DFT results

Q: What does DFT-r2SCAN give for Sc2Zr2BiAs in I4mm?
A: The unscreened plasma energy of free electrons is 3.24 eV, the least unscreened plasma energy over polarisations is 2.30 eV, the lowest plasmon is 16.70 eV, the sunlight absorbed by an opaque piece is 47 %, the daylight through a 10 nm film is 33 % and the width of hyperbolic range is 0.00 eV.

Task: estimate the DFT-r2SCAN result for HfCuP2 in P4/nmm, tetragonal.
Answer: unscreened plasma energy of free electrons 5.07 eV, least unscreened plasma energy over polarisations 2.95 eV, lowest plasmon 19.62 eV, sunlight absorbed by an opaque piece 46 %, daylight through a 10 nm film 25 % and width of hyperbolic range 0.00 eV

Q: What does r2SCAN+U give for Cu2FeO4 in I41/amd, tetragonal?
A: The unscreened plasma energy of free electrons is 1.98 eV, the least unscreened plasma energy over polarisations is 0.39 eV, the lowest plasmon is 6.91 eV, the sunlight absorbed by an opaque piece is 77 %, the daylight through a 10 nm film is 66 % and the width of hyperbolic range is 0.46 eV.

Q: What does DFT-r2SCAN give for Ca3Ge5 in P-62m?
A: The unscreened plasma energy of free electrons is 3.07 eV, the least unscreened plasma energy over polarisations is 2.81 eV, the lowest plasmon is 14.43 eV, the interband onset is 0.53 eV and the sunlight absorbed by an opaque piece is 52 %.

Q: What does DFT-r2SCAN give for Zr4PdAs in P4/mcc, tetragonal?
A: The unscreened plasma energy of free electrons is 2.87 eV, the least unscreened plasma energy over polarisations is 2.60 eV, the lowest plasmon is 16.03 eV, the plasmonic quality −ε1/ε2 at 633 nm is 0.06, the sunlight absorbed by an opaque piece is 40 % and the daylight through a 10 nm film is 23 %.

Task: estimate the DFT-r2SCAN result for ScPd6Ag in P4/mmm, tetragonal.
Answer: unscreened plasma energy of free electrons 4.71 eV, least unscreened plasma energy over polarisations 4.34 eV, lowest plasmon 8.50 eV, sunlight absorbed by an opaque piece 38 %, daylight through a 10 nm film 19 % and width of hyperbolic range 0.00 eV

Task: estimate the DFT-r2SCAN result for Hf6RhSb2 in P-62m, hexagonal.
Answer: unscreened plasma energy of free electrons 3.49 eV, least unscreened plasma energy over polarisations 1.82 eV, lowest plasmon 18.07 eV, plasmonic quality −ε1/ε2 at 633 nm 0.06, sunlight absorbed by an opaque piece 44 % and daylight through a 10 nm film 23 %

Task: estimate the r2SCAN+rVV10 result for Ba2Pd4Bi3As in P-4m2, tetragonal.
Answer: unscreened plasma energy of free electrons 3.89 eV, least unscreened plasma energy over polarisations 1.40 eV, lowest plasmon 10.79 eV, plasmonic quality −ε1/ε2 at 633 nm 0.56, sunlight absorbed by an opaque piece 43 % and daylight through a 10 nm film 54 %

Q: What does DFT-r2SCAN give for Ca3In3Ga8 in Immm?
A: The unscreened plasma energy of free electrons is 4.96 eV, the least unscreened plasma energy over polarisations is 3.83 eV, the lowest plasmon is 12.67 eV, the plasmonic quality −ε1/ε2 at 633 nm is 0.23, the sunlight absorbed by an opaque piece is 31 % and the daylight through a 10 nm film is 15 %.

Task: estimate the DFT-r2SCAN result for Ti6PtC4 in Cmcm, orthorhombic.
Answer: unscreened plasma energy of free electrons 3.02 eV, least unscreened plasma energy over polarisations 1.68 eV, lowest plasmon 11.59 eV, sunlight absorbed by an opaque piece 45 %, daylight through a 10 nm film 27 % and width of hyperbolic range 0.00 eV

Q: What does DFT-r2SCAN give for MgPd2Zn10 in Fmmm?
A: The unscreened plasma energy of free electrons is 5.97 eV, the least unscreened plasma energy over polarisations is 5.82 eV, the lowest plasmon is 11.51 eV, the plasmonic quality −ε1/ε2 at 633 nm is 1.1, the sunlight absorbed by an opaque piece is 22 % and the daylight through a 10 nm film is 20 %.

Task: estimate the DFT-r2SCAN result for Ba2Au7Bi in P-4m2, tetragonal.
Answer: unscreened plasma energy of free electrons 3.83 eV, least unscreened plasma energy over polarisations 2.33 eV, plasmonic quality −ε1/ε2 at 633 nm 0.47, sunlight absorbed by an opaque piece 41 %, daylight through a 10 nm film 35 % and width of hyperbolic range 0.00 eV

Task: estimate the DFT-r2SCAN result for Sc8OSe4S3 in R-3m, rhombohedral.
Answer: unscreened plasma energy of free electrons 2.33 eV, least unscreened plasma energy over polarisations 1.37 eV, lowest plasmon 18.88 eV, plasmonic quality −ε1/ε2 at 633 nm 0.32, sunlight absorbed by an opaque piece 46 % and daylight through a 10 nm film 50 %

Task: estimate the DFT-r2SCAN result for LaIr2SnSb in P4/nmm, tetragonal.
Answer: unscreened plasma energy of free electrons 3.37 eV, least unscreened plasma energy over polarisations 1.79 eV, lowest plasmon 15.75 eV, sunlight absorbed by an opaque piece 48 %, daylight through a 10 nm film 30 % and width of hyperbolic range 0.00 eV

Q: What does r2SCAN+rVV10 give for La4PtAsTe2 in P2/m, monoclinic?
A: The unscreened plasma energy of free electrons is 2.26 eV, the least unscreened plasma energy over polarisations is 1.74 eV, the lowest plasmon is 13.57 eV, the sunlight absorbed by an opaque piece is 66 %, the daylight through a 10 nm film is 56 % and the width of hyperbolic range is 0.00 eV.

Q: What does DFT-r2SCAN give for Y6SnAs2S3 in C2/m?
A: The unscreened plasma energy of free electrons is 3.89 eV, the least unscreened plasma energy over polarisations is 3.82 eV, the lowest plasmon is 16.50 eV, the sunlight absorbed by an opaque piece is 61 %, the daylight through a 10 nm film is 52 % and the width of hyperbolic range is 0.00 eV.